Simulation summary

| Compound | Space group | Method | Result |
|---|---|---|---|
| RbNaPtF6 | P312 | SevenNet-0 (machine-learned potential) | unit cell volume (9 atoms) 173.3 Å³ |
| Li2UI6 | P-31c | r2SCAN+rVV10 | unit cell volume (18 atoms) 650.3 Å³ |
| AlTaO4 | Cmc2_1 | SevenNet-l3i5 (machine-learned potential) | unit cell volume (24 atoms) 293.5 Å³ |
| Cd2SeTe | R-3m | revPBE+D3(BJ) | unit cell volume (hexagonal axes) 294.0 Å³; number of formula units Z 3 |